Computed values

crystal	space group	case	functional	result	measured
Pd6SbTe2	I4mm, tetragonal	-	DFT (r2SCAN)	theoretical density 9.76 g/cm^3; E_compound − E_competing phases 42 meV per atom; cohesive energy of the solid 3.89 eV atom⁻¹; N(EF) 0.45 per eV per atom	-
CsAuS	Cmcm, orthorhombic	-	hybrid DFT (HSE06)	calculated Eg^dir 2.98 eV	-
NaAlMo2O8	P-3m1, trigonal	-	DFT (r2SCAN)	high-frequency dielectric constant 3.14; wavenumber of the lowest optical phonon at the Γ point 54 1/cm; highest Γ-point phonon frequency including LO–TO splitting 1012 1/cm; average frequency of the IR-active modes 155 1/cm	-
Lu3Pt2	R-3	-	DFT (r2SCAN)	theoretical density 13.42 g/cm^3; E_compound − E_competing phases 11 meV per atom; cohesive energy of the solid 6.04 eV atom⁻¹; N(EF) 0.93 per eV per atom	-
rocksalt CaS	Fm-3m, cubic	-1.2% biaxial strain in the (111) plane	hybrid DFT (HSE06)	calculated direct band gap 4.268 eV	unstrained CaS (Fm-3m): smallest direct gap 5.3 eV
Cs2RbInCl6	Fm-3m, cubic	-	r2SCAN+rVV10	theoretical density 3.32 g/cm^3; E_compound − E_competing phases 29 meV per atom; cohesive energy of the solid 3.32 eV atom⁻¹	-
LiYP2Se6	P-31c, trigonal	-	r2SCAN+D4	theoretical density 4.11 g/cm^3; E_compound − E_competing phases -41 meV per atom	-
CaCdZn4	P-6m2, hexagonal	-	r2SCAN, from the Fermi surface	⟨ħω_p⟩ 5.83 eV	-
GaAlAs2	P3m1, trigonal	Sn substituting for As (Sn_{As}) (site 1 of 6), 1 in 18	MS2	calculated widest gap in the density of states around EF 0.858 eV; calculated gap between the highest occupied and lowest unoccupied levels 0.000 eV	-
RbCd4As3	R-3m	P substituting for As (8-fold site), 1 in 12	DFT-PBEsol	substitution energy 0.2 eV	-
CaTi4O9	I-4	-	DFT (r2SCAN)	average volume per atom 11 Å3/atom	-
Tl2CN2	P-3m1	-	r2SCAN+rVV10	calculated band gap Eg 1.8 eV	-
Mg6SbAs3	Cm, monoclinic	-	PET-OMAD-S (machine-learned potential)	formation energy per atom -0.5 eV atom⁻¹	-
InAlSb2	P3m1	-	HSE06@PBE	calculated band gap Eg 1.0 eV	-
cubic BaCl2	Fm-3m	-	PET-OMAD-S (machine-learned potential)	B0 32 GPa	BaCl2 (Pnma): bulk modulus 47.2 GPa
LiLu4AlSe8	F-43m, cubic	-	DFT-PBEsol	hole eff. mass (directional harmonic avg.) 0.390 m₀	-